Computed values

r2SCAN gives CaPd₂GaSi (P4/nmm) an ε″ (interband, 0.5 eV) of 92, an ε″ (interband, 0.75 eV) of 51, an ε″ (interband, 1 eV) of 26, an ε″ (interband, 1.25 eV) of 19, an ε″ (interband, 1.5 eV) of 18 and an ε″ (interband, 2 eV) of 8.5.
r2SCAN + spin-orbit coupling predicts that RbPoO₂(OH) (P-1) has a magnitude of the valence-band spin splitting of 0.00 meV, a linear-in-k valence-band spin-splitting parameter of 0.00 eV Å, a conduction-band spin splitting of 0.00 meV and a linear spin-splitting coefficient of the conduction band of 0.00 eV Å.
r2SCAN gives ScZr₂Ru₄Ga (R-3m) a resistivity temperature coefficient α at 300 K of 0.37 % per K, a specific electrical resistance at 77 K of 2.1 μΩ cm, an electrical resistivity ρ at 300 K of a 8 nm wire oriented along the most favourable of the three axes of 33 μΩ cm, a current-weighted electron mean free path at 300 K of 13 nm, a Drude momentum relaxation time at 300 K of 20 fs and an electron thermal conductivity k_e at 300 K (WF law) of 51 W/m-K.
r2SCAN gives Ta₂NiP (Amm2) a bulk resistivity times mean free path along the axis where the product is largest of 21.3 ×10⁻¹⁶ Ω m².